According to r²SCAN, L12 Ni3Ge has a mean linear thermal expansion (100 K) of 7.3 ppm/K, a mean linear thermal expansion (200 K) of 11.2 ppm/K, a mean linear thermal expansion (300 K) of 12.3 ppm/K, a mean linear thermal expansion (400 K) of 12.7 ppm/K, a mean linear thermal expansion (500 K) of 12.9 ppm/K and a mean linear thermal expansion (700 K) of 13.2 ppm/K.

According to r²SCAN, BaRh2B2 (I4/mmm) has a mean linear thermal expansion (100 K) of 5.7 ppm/K, a mean linear thermal expansion (200 K) of 7.8 ppm/K, a mean linear thermal expansion (300 K) of 8.8 ppm/K, a mean linear thermal expansion (400 K) of 9.3 ppm/K, a mean linear thermal expansion (500 K) of 9.5 ppm/K and a mean linear thermal expansion (700 K) of 9.8 ppm/K.